Simulation summary

Calculations on tetradymite-type Bi2Se2Te (+3.6% shear strain between [1-100] and [11-20]) with r2SCAN+D3(BJ) yield a lowest optical phonon at the zone centre (negative if imaginary) of 40.56 cm⁻¹.
With r²SCAN, we obtain for Ti2Mo2C3 (space group C2/m) a lowest optical phonon at the zone centre (negative if imaginary) of 185.8 cm⁻¹.